DFT results

Crystal; Space group; Theory; Remark; Result
lithium gallium ditelluride; P3m1; DFT (PBEsol); -; unit-cell volume (Z = 1) 105.2 Å³
RbKAgAs; P2₁/m; DFT (PBEsol); -; "unit-cell volume 243.4 Å³; number of atoms in the cell 8; volume per atom 30.42 Å³"
Zr₆ZnIn₅; Cmmm; r2SCAN meta-GGA; -; unit-cell volume (Z = 2) 512.6 Å³
TiNiRu₅; P4/mmm; BEEF-vdW; -; "unit-cell volume 102.8 Å³; number of formula units Z 1"
wurtzite aluminium nitride; P6₃mc; PBE+D3(BJ); -; "unit-cell volume (4 atoms) 41.56 Å³; volume per atom 10.39 Å³"
VW₃CN₃; Amm2; optPBE-vdW; -; "unit-cell volume (16 atoms) 161.9 Å³; volume per atom 10.12 Å³"
BaCuAl₃; I4mm; r2SCAN meta-GGA; -; "unit-cell volume (Z = 2) 219.8 Å³; volume per atom 21.98 Å³"
CaCuO₂; Cmcm; r²SCAN+U+rVV10; -; unit-cell volume (16 atoms) 197.3 Å³
Al₂AsSb; P4̄m2; TPSS; -; "unit-cell volume 105.8 Å³; number of atoms in the cell 4; volume per atom 26.45 Å³"
Pb4(BO3)2(SO4); P21/c; B3LYP; -; unit-cell volume (68 atoms) 1073 Å³
PtNi₃O₆; R3; rVV10; not the ground state; "unit-cell volume (hexagonal axes) 304.4 Å³; number of atoms in the cell 30"
Cd3In2S6; P3m1; r²SCAN+rVV10; -; "unit-cell volume 268.2 Å³; number of atoms in the cell 11"